DFT results

- HfZrO4 [P21], Al on Zr's site: DD-RSH-CAM transition level above valence band (+1/-1) 2.06 eV, transition level below conduction band (+1/-1) 4.68 eV
- rhombohedral CdAl4As4Se [No. 160], antisite arsenic on the selenium sublattice: DD-RSH-CAM (remark: further charges may be stable) transition level above valence band (0/-1) 0.75 eV, transition level below conduction band (0/-1) 1.67 eV
- rhombohedral SmOF, carbon-on-oxygen substitution: r²SCAN with HSE06 band edges (remark: further charges may be stable; 4f levels left out) transition level above valence band (+4/+2) 2.46 eV, transition level below conduction band (+4/+2) 3.78 eV, transition level above valence band (+2/0) 3.07 eV, transition level below conduction band (+2/0) 3.17 eV, transition level above valence band (0/-1) 3.33 eV, transition level below conduction band (0/-1) 2.91 eV
- triclinic RbZn2(HPO4)(PO4) [No. 2], nitrogen-on-oxygen substitution, site 2i at 0.43 0.7 0.55: r²SCAN with HSE06 band edges transition level above valence band (+1/0) 0.26 eV, transition level below conduction band (+1/0) 5.70 eV, transition level above valence band (0/-1) 3.03 eV, transition level below conduction band (0/-1) 2.93 eV